| formula | theory | remark | result |
|---|---|---|---|
| melt-quenched amorphous Si0.51La0.36Al0.13O1.755 | r²SCAN+rVV10 | a learned potential made the glass; this method failed its lab check; its conductivities tend to be low | AF thermal conductivity at 600 K 0.775 W/(m K) |
| amorphous In41Si24Ga22Sn13 oxide | r²SCAN+rVV10 | a learned potential made the glass; this method failed its lab check; its conductivities tend to be low | AF thermal conductivity at 600 K 0.746 W/(m K) |
| melt-quenched amorphous Hf0.64Al0.29Zr0.07O1.855 | r²SCAN+rVV10 | a learned potential made the glass; this method failed its lab check; its conductivities tend to be low | AF thermal conductivity at 600 K 1.05 W/(m K) |
| melt-quenched amorphous Al0.59Ge0.41O1.705 | r²SCAN+rVV10 | a learned potential made the glass; this method failed its lab check; its conductivities tend to be low | AF thermal conductivity at 100 K 0.444 W/(m K); AF thermal conductivity at 150 K 0.643 W/(m K); AF thermal conductivity at 200 K 0.788 W/(m K); AF thermal conductivity at 250 K 0.893 W/(m K); AF thermal conductivity at 400 K 1.07 W/(m K); AF thermal conductivity at 500 K 1.13 W/(m K) |
| melt-quenched amorphous Sn0.77Zn0.13W0.1O1.97 | r²SCAN+rVV10 | a learned potential made the glass; this method failed its lab check; its conductivities tend to be low | AF thermal conductivity at 600 K 0.833 W/(m K) |
| melt-quenched amorphous Si0.71B0.24P0.05O1.905 | r²SCAN+rVV10 | a learned potential made the glass; the cells have voids; this method failed its lab check; its conductivities tend to be low | AF thermal conductivity at 600 K 0.975 W/(m K) |
| melt-quenched amorphous Si0.57Hf0.29Pb0.14O1.86 | r²SCAN+rVV10 | a learned potential made the glass; this method failed its lab check; its conductivities tend to be low | AF thermal conductivity at 100 K 0.288 W/(m K); AF thermal conductivity at 150 K 0.380 W/(m K); AF thermal conductivity at 200 K 0.445 W/(m K); AF thermal conductivity at 250 K 0.492 W/(m K); AF thermal conductivity at 400 K 0.579 W/(m K); AF thermal conductivity at 500 K 0.611 W/(m K) |
| melt-quenched amorphous Nb0.73Bi0.27O2.23 | r²SCAN+rVV10 | a learned potential made the glass; this method failed its lab check; its conductivities tend to be low | AF thermal conductivity at 100 K 0.337 W/(m K); AF thermal conductivity at 150 K 0.458 W/(m K); AF thermal conductivity at 200 K 0.546 W/(m K); AF thermal conductivity at 250 K 0.610 W/(m K); AF thermal conductivity at 400 K 0.719 W/(m K); AF thermal conductivity at 500 K 0.754 W/(m K) |
| amorphous Al67Si16Ba12Sr5 oxide | r²SCAN+rVV10 | a learned potential made the glass; this method failed its lab check; its conductivities tend to be low | AF thermal conductivity at 100 K 0.423 W/(m K); AF thermal conductivity at 150 K 0.623 W/(m K); AF thermal conductivity at 200 K 0.768 W/(m K); AF thermal conductivity at 250 K 0.872 W/(m K); AF thermal conductivity at 400 K 1.05 W/(m K); AF thermal conductivity at 500 K 1.10 W/(m K) |
| amorphous Hf50Al37Ta13 oxide | r²SCAN+rVV10 | a learned potential made the glass; this method failed its lab check; its conductivities tend to be low | AF thermal conductivity at 100 K 0.379 W/(m K); AF thermal conductivity at 150 K 0.545 W/(m K); AF thermal conductivity at 200 K 0.677 W/(m K); AF thermal conductivity at 250 K 0.777 W/(m K); AF thermal conductivity at 400 K 0.946 W/(m K); AF thermal conductivity at 500 K 1.00 W/(m K) |
| melt-quenched amorphous Ta0.61Bi0.39O2.11 | r²SCAN+rVV10 | a learned potential made the glass; this method failed its lab check; its conductivities tend to be low | AF thermal conductivity at 100 K 0.313 W/(m K); AF thermal conductivity at 150 K 0.420 W/(m K); AF thermal conductivity at 200 K 0.500 W/(m K); AF thermal conductivity at 250 K 0.560 W/(m K); AF thermal conductivity at 400 K 0.659 W/(m K); AF thermal conductivity at 500 K 0.690 W/(m K) |
| melt-quenched amorphous Si0.5Na0.35Li0.15O1.25 | r²SCAN+rVV10 | a learned potential made the glass; this method failed its lab check; its conductivities tend to be low | AF thermal conductivity at 100 K 0.418 W/(m K); AF thermal conductivity at 150 K 0.562 W/(m K); AF thermal conductivity at 200 K 0.658 W/(m K); AF thermal conductivity at 250 K 0.724 W/(m K); AF thermal conductivity at 400 K 0.838 W/(m K); AF thermal conductivity at 500 K 0.879 W/(m K) |
| amorphous Si40Ge21Te39 | r²SCAN+rVV10 | a learned potential made the glass; this method failed its lab check; its conductivities tend to be low | AF thermal conductivity at 100 K 0.139 W/(m K); AF thermal conductivity at 150 K 0.152 W/(m K); AF thermal conductivity at 200 K 0.157 W/(m K); AF thermal conductivity at 250 K 0.161 W/(m K); AF thermal conductivity at 400 K 0.165 W/(m K); AF thermal conductivity at 500 K 0.166 W/(m K) |
| melt-quenched amorphous Si0.71Ca0.29O1.71 | r²SCAN+rVV10 | a learned potential made the glass; this method failed its lab check; its conductivities tend to be low | AF thermal conductivity at 100 K 0.429 W/(m K); AF thermal conductivity at 150 K 0.578 W/(m K); AF thermal conductivity at 200 K 0.678 W/(m K); AF thermal conductivity at 250 K 0.748 W/(m K); AF thermal conductivity at 400 K 0.871 W/(m K); AF thermal conductivity at 500 K 0.916 W/(m K) |
| melt-quenched amorphous Zr0.67Al0.33O1.835 | r²SCAN+rVV10 | a learned potential made the glass; this method failed its lab check; its conductivities tend to be low | AF thermal conductivity at 600 K 1.26 W/(m K) |
| melt-quenched amorphous Ge20Si22Te58 | r²SCAN+rVV10 | a learned potential made the glass; this method failed its lab check; its conductivities tend to be low | AF thermal conductivity at 100 K 0.120 W/(m K); AF thermal conductivity at 150 K 0.125 W/(m K); AF thermal conductivity at 200 K 0.128 W/(m K); AF thermal conductivity at 250 K 0.129 W/(m K); AF thermal conductivity at 400 K 0.130 W/(m K); AF thermal conductivity at 500 K 0.131 W/(m K) |